Simulation summary

## Ti₂SiGeO₈ (space group I-4m2)
PBEsol results
mh* (harmonic average over directions): 2.000 m_e
G_VRH: 91.25 GPa
Young's modulus E in the Hill approximation: 241.4 GPa
stiffness matrix element C11: 365.3 GPa
stiffness matrix element C12: 119.7 GPa

## ScKSnS₄ (space group Imma)
HISS results
remark: doubtful
mh* (harmonic average over directions): 1.476 m_e

## K₂NaP (space group P6₃/mmc)
PBEsol results
mh* (harmonic average over directions): 0.959 m_e
G_VRH: 12.00 GPa
Young's modulus E in the Hill approximation: 29.77 GPa
stiffness matrix element C11: 38.94 GPa
stiffness matrix element C12: 12.89 GPa

## In4P3Sb (space group P-43m)
TASK results
mh* (harmonic average over directions): 0.158 m_e

## CdSiP2 (space group I-42d), +1.5% biaxial strain in the (001) plane
PBEsol results
mh* (harmonic average over directions): 0.255 m_e
strain energy: 2.772 meV atom⁻¹
mean in-plane normal stress in the tension-positive convention: 1.447 GPa
lab value: unstrained CdSiP2 (chalcopyrite, I-42d): hole mass 0.7 m_e

## BeP₂ (space group P2₁/c)
mBJ results
mh* (harmonic average over directions): 0.519 m_e

## MgSiPAs (space group I2₁2₁2₁)
LDA results
mh* (harmonic average over directions): 0.279 m_e

## scheelite SrWO4 (space group I41/a), +3% shear strain between [001] and [100]
r2SCAN results
remark: doubtful
mh* (harmonic average over directions): 2.517 m_e

## YNaPb₂S₄ (space group P2/m)
LAK results
mh* (harmonic average over directions): 0.469 m_e

## AgZnInSeS₂ (space group P1)
PBEsol results
remark: doubtful: the gap is so narrow that the bands may be inverted
mh* (harmonic average over directions): 0.983 m_e

## Pb3TeO4I2 (space group Amm2)
r2SCAN+rVV10 results
remark: doubtful
mh* (harmonic average over directions): 1.154 m_e

## SnH₃BrClF (space group Pnma)
LDA results
mh* (harmonic average over directions): 3.024 m_e

## Sn₂TeSe₆ (space group C2/m)
r2SCAN+D3(BJ) results
mh* (harmonic average over directions): 0.526 m_e

## AgAlGeSeS3 (space group P1)
r2SCAN+D3(BJ) results
remark: doubtful
mh* (harmonic average over directions): 1.347 m_e

## SiCl₄ (space group I-43m), at 1.5 GPa
r2SCAN+D3(BJ) results
mh* (harmonic average over directions): 1.559 m_e
median of the optical transition energies: 10.85 eV

## CaMgRb₂I₆ (space group Pm)
mBJ results
remark: doubtful
mh* (harmonic average over directions): 1.826 m_e

## RbLiMgS₂ (space group I-4m2)
TM results
mh* (harmonic average over directions): 1.306 m_e

## Sr₂GeO₄ (space group Fddd), +0.8% uniaxial strain along [100]
PBEsol results
remark: doubtful
mh* (harmonic average over directions): 1.822 m_e

## BaTi₂O₅ (space group C2/m), at 12 GPa
PBEsol results
mh* (harmonic average over directions): 2.373 m_e

## TlNiAlF₆ (space group P312)
PBEsol+U results
mh* (harmonic average over directions): 1.303 m_e
highest spin moment of any atom: 1.779 μ_B

## Ga5PAs2Sb2 (space group Imm2)
r2SCAN results
mh* (harmonic average over directions): 0.095 m_e

## K₂PdF₃Br (space group Amm2)
OFR2 results
remark: doubtful
mh* (harmonic average over directions): 1.675 m_e

## Tl₂AgRhCl₆ (space group Fm-3m)
SCAN results
remark: doubtful
mh* (harmonic average over directions): 2.140 m_e

## CaLa₂SnO₆ (space group R3)
PBEsol+D3(BJ) results
mh* (harmonic average over directions): 1.422 m_e

## AgHgPTe₄ (space group Pc)
r2SCAN results
mh* (harmonic average over directions): 0.206 m_e

## K₂PdTe₂ (space group Cmc2₁)
PBEsol results
remark: doubtful: two programs disagree under PBEsol
mh* (harmonic average over directions): 1.435 m_e

## Cs₄Na₄Tl₄BiSb₃ (space group R3m)
HSE06 results
mh* (harmonic average over directions): 0.419 m_e
mixing enthalpy with respect to R3m CsNaTlBi and R3m CsNaTlSb: 0.427 meV atom⁻¹

## CdGaAlSe₃Te (space group P1)
r2SCAN results
mh* (harmonic average over directions): 0.422 m_e
G_VRH: 19.76 GPa
Young's modulus E in the Hill approximation: 50.18 GPa
VRH Poisson's ratio: 0.270
longitudinal wave velocity of the polycrystalline aggregate: 3.582 km s⁻¹

## H6InGaN2F6 (space group Cm), +1% biaxial strain in the (001) plane
mBJ results
remark: doubtful
mh* (harmonic average over directions): 5.657 m_e

## RbZn₂BO₃Cl₂ (space group R32)
LMBJ results
mh* (harmonic average over directions): 2.512 m_e

## Cd₂Zn₂STe₃ (space group P3m1)
SCAN results
mh* (harmonic average over directions): 0.222 m_e

## C₈H₆N₂S₆ (space group P2₁/c), at 1 GPa
LDA results
mh* (harmonic average over directions): 0.986 m_e